Calculated properties

With HSE06, we obtain for Cs2MgPbSe4 [I-42m] a unit cell volume (Z = 2) of 552.6 Å³ and a volume per atom of 34.53 Å³.

Calculations on SmRhIn [P-62m, hexagonal] with r2SCAN yield a conventional cell volume of 196.6 Å³, a number of atoms in the cell of 9 and a volume per atom of 21.84 Å³.

With PBEsol, we obtain for Ga5AsSb4 [Cm] a volume of the conventional unit cell of 545.8 Å³ and a number of formula units Z of 2.

With MACE-MPA-0 (machine-learned potential), we obtain for CeLi<sub>2</sub>P<sub>2</sub> [P4/nmm, tetragonal] a unit cell volume (10 atoms) of 171.3 Å³.

Calculations on CuNiO2 [R-3m] with r2SCAN yield a cell volume (hexagonal axes, 12 atoms) of 124.0 Å³.

With PBEsol, we obtain for Ir<sub>4</sub>CuPd<sub>3</sub> [Fmm2, orthorhombic] a unit cell volume of 446.6 Å³ and a number of formula units Z of 4.

Calculations on B<sub>3</sub>AsS<sub>6</sub> [R3, rhombohedral] with r2SCAN yield a cell volume (hexagonal axes) of 857.1 Å³, a number of atoms in the cell of 30 and a volume per atom of 28.57 Å³.

With r2SCAN+rVV10, we obtain for Nb2MoZn [P4/mmm] a unit cell volume (Z = 1) of 65.03 Å³ and a volume per atom of 16.26 Å³.

With HSE06, we obtain for BVO4 [I-4] a cell volume V of 175.4 Å³ and a number of formula units Z of 2.

With rev-vdW-DF2, we obtain for mercury monobromide [I4/mmm, tetragonal] a cell volume V (8 atoms) of 244.6 Å³.

Calculations on K<sub>4</sub>Co<sub>2</sub>Ta<sub>2</sub>O<sub>11</sub> [R-3m, rhombohedral] with r2SCAN+U yield a conventional cell volume (hexagonal axes) of 816.8 Å³ and a number of atoms in the cell of 57.

Calculations on LaTi<sub>2</sub>Ga<sub>2</sub> [I4/mmm, tetragonal] with r2SCAN yield a volume of the conventional unit cell (10 atoms) of 214.2 Å³ and a volume per atom of 21.42 Å³.

Calculations on AlIn<sub>3</sub>BP<sub>5</sub> [Cm, monoclinic] with r2SCAN yield a cell volume V (20 atoms) of 426.3 Å³.

With r2SCAN+rVV10, we obtain for NaGaSeS [Cc, monoclinic] a cell volume (Z = 4) of 377.8 Å³ and a volume per atom of 23.61 Å³.

With PET-OMAD-S (machine-learned potential), we obtain for fluorite-type CoSi2 [Fm-3m] a unit cell volume (Z = 4) of 150.0 Å³.

Calculations on InAl<sub>2</sub>N<sub>3</sub> [P-3m1, trigonal] with PET-MAD-S 1.6 (machine-learned potential) yield a volume of the conventional unit cell of 58.03 Å³, a number of formula units Z of 1 and a volume per atom of 9.671 Å³.

Calculations on SrYSi<sub>4</sub>N<sub>7</sub> [P6<sub>3</sub>mc, hexagonal] with r2SCAN yield a cell volume of 307.6 Å³, a number of formula units Z of 2 and a volume per atom of 11.83 Å³.

Calculations on TiPdIn [P-62m] with r2SCAN yield a unit cell volume (Z = 3) of 156.0 Å³.

With r2SCAN, we obtain for perovskite barium zirconium trisulfide [Pnma, orthorhombic] a unit-cell volume of 505.2 Å³ and a number of atoms in the cell of 20.

Calculations on LiCa<sub>2</sub>Ga [Fm-3m, cubic] with PBE yield a cell volume of 421.4 Å³ and a number of formula units Z of 4.

With PET-OMat-S (machine-learned potential), we obtain for Hf<sub>3</sub>Nb [Cmcm, orthorhombic] a cell volume V (16 atoms) of 342.4 Å³.

Calculations on ScHfN [P-6m2, hexagonal] with PBEsol yield a cell volume V (6 atoms) of 90.38 Å³.

Calculations on ZnFeGaSe<sub>4</sub> [I-4, tetragonal] with r2SCAN yield a unit cell volume (Z = 2) of 339.4 Å³.

Calculations on CsCu<sub>2</sub>IBr<sub>2</sub> [Cmcm, orthorhombic] with r2SCAN+rVV10 yield a unit cell volume of 716.9 Å³ and a number of formula units Z of 4.

With MS0, we obtain for AgAuSb<sub>2</sub>Te<sub>2</sub> [Cm, monoclinic] a cell volume V (Z = 2) of 318.1 Å³.

Calculations on Cu<sub>3</sub>AsS<sub>4</sub> [I-42m, tetragonal] with r2SCAN yield a unit cell volume of 289.9 Å³ and a number of formula units Z of 2.

Calculations on FePt<sub>2</sub>Ni<sub>9</sub> [P4/mmm, tetragonal] with PBEsol yield a unit cell volume (12 atoms) of 135.8 Å³.

With PET-OMat-S (machine-learned potential), we obtain for Ag<sub>3</sub>Zn<sub>8</sub> [C2/m, monoclinic] a cell volume V (22 atoms) of 344.1 Å³.

With PET-OMat-S (machine-learned potential), we obtain for BaNbB<sub>4</sub> [P6/mmm, hexagonal] a volume of the unit cell (6 atoms) of 72.65 Å³.

With r2SCAN+rVV10, we obtain for TlPbOF [Pmn21] a unit cell volume of 169.6 Å³, a number of formula units Z of 2 and a volume per atom of 21.20 Å³.

With PBEsol, we obtain for Sc<sub>3</sub>As<sub>2</sub>S [Immm, orthorhombic] a unit cell volume of 226.9 Å³, a number of formula units Z of 2 and a volume per atom of 18.91 Å³.

Calculations on YScO3 [P63/mmc] with SevenNet-l3i5 (machine-learned potential) yield a cell volume V (Z = 2) of 138.7 Å³ and a volume per atom of 13.87 Å³.